PBEsol+DMFT run on HfTiAu8Zn6 (Cmmm) finished: coefficient of the T-linear term in the electronic heat capacity = 18.06 mJ/(mol K²)
PBEsol+DMFT run on AlW5Ti6 (Immm), +1.5% [100] uniaxial strain finished: coefficient of the T-linear term in the electronic heat capacity = 29.92 mJ/(mol K²)
PBEsol+DMFT run on VTaTiZrN2 (Pmm2), 1/1 superlattice finished: coefficient of the T-linear term in the electronic heat capacity = 9.528 mJ/(mol K²)
PBEsol+DMFT run on CuNi2 (Immm) finished: coefficient of the T-linear term in the electronic heat capacity = 41.31 mJ/(mol K²)
PBEsol+DMFT run on NiPTe (P3m1) finished: coefficient of the T-linear term in the electronic heat capacity = 3.435 mJ/(mol K²)
PBEsol+DMFT run on Li3NiBa2Si2 (P3m1) finished: coefficient of the T-linear term in the electronic heat capacity = 10.008 mJ/(mol K²)
PBEsol+DMFT run on CuRu4 (I4/m), strained +1.8% in shear between [100] and [001] finished: coefficient of the T-linear term in the electronic heat capacity = 18.185 mJ/(mol K²)
PBEsol+DMFT run on Al4CuTi (I4/mmm) finished: coefficient of the T-linear term in the electronic heat capacity = 18.084 mJ/(mol K²)
PBEsol+DMFT run on RuLiO3 (R-3c), (11-20) facet, 10.1 Å slab finished: coefficient of the T-linear term in the electronic heat capacity = 8.115 mJ/(mol K²)
PBEsol+DMFT run on In2RhMg5 (Amm2) finished: coefficient of the T-linear term in the electronic heat capacity = 7.480 mJ/(mol K²)
PBEsol+DMFT run on TaTiCo3Al3 (Pmm2) finished: coefficient of the T-linear term in the electronic heat capacity = 15.744 mJ/(mol K²)
PBEsol+DMFT run on Cu3NiCo (Imm2), under an applied pressure of 5 GPa finished: coefficient of the T-linear term in the electronic heat capacity = 47.910 mJ/(mol K²)
PBEsol+DMFT run on Al7Ni2Co3Pt2 (P2/m) finished: coefficient of the T-linear term in the electronic heat capacity = 31.26 mJ/(mol K²)
PBEsol+DMFT run on beta-Nb2C (P-31m) finished: coefficient of the T-linear term in the electronic heat capacity = 2.658 mJ/(mol K²); vs experimental value: NbC0.5 (alloy, orthorhombic): Sommerfeld coefficient = 0.839 mJ/(mol K²)
PBEsol+DMFT run on VAg3Se4 (Imm2) finished: coefficient of the T-linear term in the electronic heat capacity = 12.432 mJ/(mol K²)
PBEsol+DMFT run on CrHf2N (Immm) finished: coefficient of the T-linear term in the electronic heat capacity = 11.236 mJ/(mol K²)